r2SCAN+rVV10 run on RuNiZnCa2 (Cm) finished: unit cell volume = 195.5 Å³, number of atoms in the cell = 10, volume per atom = 19.55 Å³
r2SCAN run on NiCo5 (C2/m) finished: unit cell volume = 128.5 Å³, number of formula units Z = 2
BEEF-vdW run on TiHf2SiO8 (Cmm2) finished: unit cell volume (24 atoms) = 264.4 Å³
r2SCAN run on AlKBr4 (Pnna) finished: unit cell volume (Z = 4) = 823.9 Å³
SG4 run on Hg3CdTe4 (Amm2) finished: unit cell volume = 551.9 Å³, number of formula units Z = 2, volume per atom = 34.49 Å³
PBE run on AlMn3C (Pm-3m) finished: unit cell volume (5 atoms) = 54.85 Å³
MACE-MPA-0 (machine-learned potential) run on Nb5Ta2 (R-3m) finished: unit cell volume (hexagonal axes, 21 atoms) = 384.4 Å³, volume per atom = 18.30 Å³
LDA run on HgSiAsH (P3m1) finished: unit cell volume = 83.35 Å³, number of formula units Z = 1, volume per atom = 20.84 Å³
PBE+D4 run on AlGaIn2As4 (Pmm2) finished: unit cell volume = 203.7 Å³, number of atoms in the cell = 8, volume per atom = 25.46 Å³
r2SCAN run on Zn2Au2La (Fmmm) finished: unit cell volume = 417.3 Å³, number of atoms in the cell = 20
PBE run on Ge2C3Si3 (P3m1) finished: unit cell volume (Z = 1) = 113.1 Å³, volume per atom = 14.13 Å³
LDA run on SiGe3C4 (P-43m) finished: unit cell volume (8 atoms) = 90.71 Å³
PBEsol run on SnGe (F-43m) finished: unit cell volume = 228.8 Å³, number of atoms in the cell = 8
vdW-DF2 run on GaIn2P3 (I-4m2) finished: unit cell volume (Z = 2) = 322.7 Å³
PET-OMat-S (machine-learned potential) run on In2Sr2O5 (C2/m) finished: unit cell volume (Z = 2) = 276.6 Å³, volume per atom = 15.37 Å³
MACE-MPA-0 (machine-learned potential) run on PdNb5 (Cmmm) finished: unit cell volume = 211.8 Å³, number of formula units Z = 2, volume per atom = 17.65 Å³